Simulation summary

[r²SCAN+rVV10] Sc4As3 in P4/nmm: ρ = 4.76 g/cm3, ΔE vs. competing phases = 22 meV per atom, cohesive energy per atom = 5.11 eV per atom, Fermi-level density of states = 0.26 per eV per atom
[PBEsol] Au6Cs2Se3S in Cm: ρ = 8.081 g/cm3, average nearest-neighbor distance ⟨dNN⟩ = 2.603 Å, unit cell dimension a = 15.15 Å, b-axis lattice constant = 6.138 Å, c-axis length = 10.61 Å, angle β between the conventional lattice vectors a and c = 134.4 °
[r2SCAN] RhSe2 in Pnma: ρ = 7.34 g/cm3, ΔE vs. competing phases = -34 meV per atom, cohesive energy per atom = 4.02 eV per atom [experiment: RhSe2 (pyrite, Pa-3): density 8.012 g/cm³ (powder, X-ray density)]
[r2SCAN] CsK2LiGe4 in Pnma: ρ = 3.37 g/cm3, ΔE vs. competing phases = -4 meV per atom, cohesive energy per atom = 2.77 eV per atom
[r2SCAN] SrRu2GeAs in Cm: ρ = 7.519 g/cm3, average nearest-neighbor distance ⟨dNN⟩ = 2.599 Å, unit cell dimension a = 10.67 Å, b-axis lattice constant = 6.019 Å, c-axis length = 10.48 Å, angle β between the conventional lattice vectors a and c = 120.6 °
[r2SCAN] Mo6Ti30Rb2N39 in P-31m: ρ = 5.78 g/cm3, cohesive energy per atom = 6.31 eV per atom, Fermi-level density of states = 0.36 per eV per atom
[r²SCAN+rVV10] Bi2ZnSr in I4/mmm: ρ = 8.10 g/cm3, ΔE vs. competing phases = 18 meV per atom, cohesive energy per atom = 2.72 eV per atom, Fermi-level density of states = 0.16 per eV per atom
[r2SCAN] Au7Ni in Fm-3m: ρ = 17.84 g/cm3, ΔE vs. competing phases = 73 meV per atom, cohesive energy per atom = 3.50 eV per atom, Fermi-level density of states = 0.34 per eV per atom
[a learned potential] amorphous Si45Y29Al21Ti5 oxynitride with 30% N: mass density = 3.623 g/cm3, total atom concentration = 78.706 atoms/nm³, average cation coordination number = 4.853
[r2SCAN] Cd5Te4S in I-4: ρ = 5.56 g/cm3, ΔE vs. competing phases = 13 meV per atom, cohesive energy per atom = 2.34 eV per atom
[r²SCAN+rVV10] Al23.7P9.5Na5O61.8 glass (remark: a learned potential made the glass): mass density = 2.711 g/cm3, modulus of elasticity = 81.9 GPa, average cation coordination number = 4.46, average bond length = 1.841 Å, formation energy per atom (E_form) = -2.92 eV per atom
[r²SCAN+D4] 2H-TaTe2 in P63/mmc: ρ = 8.60 g/cm3, ΔE vs. competing phases = 20 meV per atom [experiment: TaTe2 (C2/m): density 9.4 g/cm³]
[r²SCAN+rVV10] Si20Ge10.8B3O66.2 glass (remark: a learned potential made the glass): mass density = 2.716 g/cm3, modulus of elasticity = 55.754 GPa, average cation coordination number = 3.916, average bond length = 1.645 Å, formation energy per atom (E_form) = -2.514 eV per atom
[r²SCAN+U] VTi2O4 in P1: ρ = 4.69 g/cm3, ΔE vs. competing phases = 49 meV per atom
[r2SCAN] FeLaSi in P4/nmm: ρ = 5.98 g/cm3, ΔE vs. competing phases = 62 meV per atom, cohesive energy per atom = 4.90 eV per atom, Fermi-level density of states = 0.74 per eV per atom
[PBEsol] Fe3Ta in Fm-3m: ρ = 11.75 g/cm3, average nearest-neighbor distance ⟨dNN⟩ = 2.519 Å, unit cell dimension a = 5.818 Å, average nearest-neighbor distance at the 12-coordinate Fe site = 2.649 Å
[r2SCAN] UTe7O24 in R-3: ρ = 6.55 g/cm3, ΔE vs. competing phases = 25 meV per atom, cohesive energy per atom = 4.00 eV per atom
[HSE06] Cs2Nd2(SeO3)(TeO3)I4 in P1: ρ = 4.81 g/cm3, ΔE vs. competing phases = 68 meV per atom
[r2SCAN] BeCu2GeSe4 in I-4: ρ = 5.38 g/cm3, ΔE vs. competing phases = 8 meV per atom, cohesive energy per atom = 3.65 eV per atom
[PBEsol] dipalladium silicide in P-62m: ρ = 9.61 g/cm3, ΔE vs. competing phases = -119 meV per atom, Fermi-level density of states = 0.20 per eV per atom [experiment: density 9.589 g/cm³ (Fe2P type, X-ray density)]
[r²SCAN+rVV10] P2-type sodium cobalt oxide: ρ = 5.12 g/cm3, ΔE vs. competing phases = 14 meV per atom, cohesive energy per atom = 4.57 eV per atom
[r2SCAN] Ga15Cu32Sc16Si in Im-3m: ρ = 6.92 g/cm3, ΔE vs. competing phases = 28 meV per atom, cohesive energy per atom = 4.09 eV per atom, Fermi-level density of states = 0.36 per eV per atom
[r2SCAN] η-trimanganese dinitride: ρ = 6.05 g/cm3, ΔE vs. competing phases = -57 meV per atom, cohesive energy per atom = 4.44 eV per atom, Fermi-level density of states = 0.28 per eV per atom
[r²SCAN+rVV10] CuBa10B5N12 in Imma: ρ = 5.00 g/cm3, ΔE vs. competing phases = 22 meV per atom, cohesive energy per atom = 5.24 eV per atom
[r2SCAN] CdTa3N in Cmcm: ρ = 14.23 g/cm3, average nearest-neighbor distance ⟨dNN⟩ = 2.280 Å, unit cell dimension a = 2.996 Å, b-axis lattice constant = 11.26 Å, c-axis length = 9.259 Å, average nearest-neighbor distance at the 8-coordinate Cd site = 2.934 Å
[r2SCAN] In4Rh5Sc in P4/mmm (remark: elastically unstable): ρ = 10.3 g/cm3
[r²SCAN+rVV10] Ti-doped Nb2O5 glass (24 cation % Ti) (remark: a learned potential made the glass): mass density = 4.246 g/cm3, modulus of elasticity = 79.645 GPa, average cation coordination number = 5.626, average bond length = 1.955 Å, formation energy per atom (E_form) = -2.933 eV per atom
[r2SCAN] glassy iron-cobalt-boron (46 at.% Fe, 38 at.% Co and 16 at.% B) (remark: a learned potential made the glass): mass density = 7.85 g/cm3
[r2SCAN] GaCuZn2Se4 in Amm2: ρ = 5.362 g/cm3, average nearest-neighbor distance ⟨dNN⟩ = 2.398 Å
[PBEsol] IrCaSi2P in I4mm: ρ = 6.33 g/cm3, ΔE vs. competing phases = 67 meV per atom, Fermi-level density of states = 0.23 per eV per atom
[r²SCAN+rVV10] Mo2ScTlO8 in P-3m1: ρ = 4.46 g/cm3, ΔE vs. competing phases = 20 meV per atom, cohesive energy per atom = 5.84 eV per atom
[r2SCAN] Mg2Ag3AsO6 in P3_112: ρ = 6.24 g/cm3, ΔE vs. competing phases = -31 meV per atom, cohesive energy per atom = 4.21 eV per atom